BiSrTe₂Br in P3m1 by HSE06 with spin-orbit coupling => share of the conduction edge's spins on one axis in HSE06 50 %, spin splitting at the conduction edge in HSE06 157 meV, band gap with spin-orbit coupling in HSE06 0.80 eV, spin splitting at the valence edge in HSE06 194 meV, Rashba coefficient of the conduction edge in HSE06 1.99 eV Å, overall share of the conduction edge's spins on one axis in HSE06 50 %